Ti2ScO5 (No. 9); r²SCAN+U and HSE06; highest longitudinal-optic (LO) polar mode frequency 796 cm^-1
γ-Ti3O5; PBEsol+U; highest longitudinal-optic (LO) polar mode frequency 827 cm^-1
MgCaSi2O6 (No. 15); r2SCAN; highest longitudinal-optic (LO) polar mode frequency 1120 cm^-1
ordered Mg0.5Zn0.5GeO3 (No. 15); r2SCAN; highest longitudinal-optic (LO) polar mode frequency 879 cm^-1
La2MnVO6 (P21/c); r²SCAN+U and HSE06; highest longitudinal-optic (LO) polar mode frequency 673 cm^-1
BeGeP2 (No. 122); r2SCAN; highest longitudinal-optic (LO) polar mode frequency 616 cm^-1
hilgenstockite (Ca4O9P2); r2SCAN; highest longitudinal-optic (LO) polar mode frequency 1138 cm^-1
HfAuIn (F-43m); r2SCAN; highest longitudinal-optic (LO) polar mode frequency 169 cm^-1
PbRb2O3 (No. 36); r2SCAN; highest longitudinal-optic (LO) polar mode frequency 615 cm^-1
ZrMnS3 (No. 11); r²SCAN and PBEsol+U; highest longitudinal-optic (LO) polar mode frequency 374 cm^-1
NiAg2BaF6 (No. 14); r²SCAN+U and HSE06; highest longitudinal-optic (LO) polar mode frequency 461 cm^-1
ScOBr (No. 59); r²SCAN and r²SCAN+rVV10; highest longitudinal-optic (LO) polar mode frequency 640 cm^-1